DFT results

crystal	space group	method	elastic constant (C44) [GPa]	elastic constant (C55) [GPa]	elastic constant (C66) [GPa]	elastic constant (C15) [GPa]	elastic constant (C25) [GPa]	elastic constant (C35) [GPa]
C6H3FeN2O5	C2/c, no. 15	r2SCAN+rVV10	19.1	30.4	25.9	22.1	-1.8	29.1